Calculated properties

1. rhombohedral Cd$_9$Mg$_8$K$_2$ [R-3m]: r²SCAN total magnetic moment per formula unit 0.00 μB
2. trigonal Ta$_2$NaCN$_2$ [P-3m1]: r²SCAN total magnetic moment per formula unit 0.00 μB